Computed values

- Cd₂Zn₂SF₆ [Fd3̄m]: r2SCAN shifted to the HSE06 gap optical absorption edge at 10 μm⁻¹ (direct transitions only) 6.51 eV, direct contribution to the absorption coefficient at 589 nm 0.00 per μm, maximum theoretical PV efficiency for a 0.5-micrometer-thick absorber (direct absorption only) 0.0 %
- Sm₃Sb₅O₁₂ [I4̄3m]: r2SCAN shifted to the HSE06 gap optical absorption edge at 10 μm⁻¹ (direct transitions only) 4.28 eV, direct contribution to the absorption coefficient at 589 nm 0.00 per μm, maximum theoretical PV efficiency for a 0.5-micrometer-thick absorber (direct absorption only) 0.0 %
- K₂USnO₆ [Fm3̄m]: r2SCAN shifted to the HSE06 gap with spin–orbit coupling optical absorption edge at 10 μm⁻¹ (direct transitions only) 4.39 eV, direct contribution to the absorption coefficient at 589 nm 0.00 per μm, maximum theoretical PV efficiency for a 0.5-micrometer-thick absorber (direct absorption only) 1.1 %
- Sr₆Rh₅O₁₅ [R32]: r2SCAN shifted to the HSE06 gap optical absorption edge at 10 μm⁻¹ (direct transitions only) 1.93 eV, maximum theoretical PV efficiency for a 0.5-micrometer-thick absorber (direct absorption only) 28.1 %
- K₂CaMgH₆ [Fm3̄m]: r2SCAN shifted to the HSE06 gap optical absorption edge at 10 μm⁻¹ (direct transitions only) 5.26 eV, direct contribution to the absorption coefficient at 589 nm 0.00 per μm, maximum theoretical PV efficiency for a 0.5-micrometer-thick absorber (direct absorption only) 0.0 %
- Bi3Al5O12 [Ia-3d]: r2SCAN shifted to the HSE06 gap optical absorption edge at 10 μm⁻¹ (direct transitions only) 4.74 eV, direct contribution to the absorption coefficient at 589 nm 0.00 per μm, maximum theoretical PV efficiency for a 0.5-micrometer-thick absorber (direct absorption only) 0.0 %
- Fr₂KLuI₆ [Fm3̄m]: r2SCAN+rVV10 shifted to the HSE06 gap optical absorption edge at 10 μm⁻¹ (direct transitions only) 4.90 eV, direct contribution to the absorption coefficient at 589 nm 0.00 per μm, maximum theoretical PV efficiency for a 0.5-micrometer-thick absorber (direct absorption only) 0.0 %
- Cs₂NaCeBr₆ [Fm3̄m]: r2SCAN+U shifted to the HSE06 gap optical absorption edge at 10 μm⁻¹ (direct transitions only) 7.23 eV, direct contribution to the absorption coefficient at 589 nm 0.00 per μm, maximum theoretical PV efficiency for a 0.5-micrometer-thick absorber (direct absorption only) 0.0 %
- CsPtO₂ [Cmcm]: r2SCAN+rVV10 shifted to the HSE06 gap optical absorption edge at 10 μm⁻¹ (direct transitions only) 1.65 eV, maximum theoretical PV efficiency for a 0.5-micrometer-thick absorber (direct absorption only) 29.6 %
- Ba₃CdIrO₆ [R3̄c]: r2SCAN shifted to the HSE06 gap optical absorption edge at 10 μm⁻¹ (direct transitions only) 1.50 eV, maximum theoretical PV efficiency for a 0.5-micrometer-thick absorber (direct absorption only) 19.4 %
- RaLaCrTiO6 [F-43m]: r2SCAN+U shifted to the HSE06 gap optical absorption edge at 10 μm⁻¹ (direct transitions only) 4.14 eV, direct contribution to the absorption coefficient at 589 nm 0.00 per μm, maximum theoretical PV efficiency for a 0.5-micrometer-thick absorber (direct absorption only) 0.1 %
- K2TbNpO6 [Fm-3m]: r2SCAN shifted to the HSE06 gap optical absorption edge at 10 μm⁻¹ (direct transitions only) 4.03 eV, direct contribution to the absorption coefficient at 589 nm 0.00 per μm, maximum theoretical PV efficiency for a 0.5-micrometer-thick absorber (direct absorption only) 0.2 %